Simulation summary

[DFT (r2SCAN)] Y2CuAgSn2 (space group Pm): N_4d(EF) of Y in states/(eV·Y atom) = 0.25, N_3d(EF) of Cu in states/(eV·Cu atom) = 0.025, N_4d(EF) of Ag in states/(eV·Ag atom) = 0.016, N_5s(EF) of Sn in states/(eV·Sn atom) = 0.001, N_5p(EF) of Sn in states/(eV·Sn atom) = 0.086
[r2SCAN+rVV10] Si24O47 (space group P2): shear modulus of elasticity = 25 GPa, Young's modulus = 58 GPa
[LDA+SOC] La2PdGe (space group Amm2) (remark: doubtful: it includes the strain energy of another functional's geometry): formation enthalpy = -0.8 eV/atom
[DFT (r2SCAN)] Sc3RuCu2 (space group P4/mmm): Bader partial charge averaged over Sc sites = 1.49 e, Bader partial charge averaged over Ru sites = -1.76 e, Bader partial charge averaged over Cu sites = -1.35 e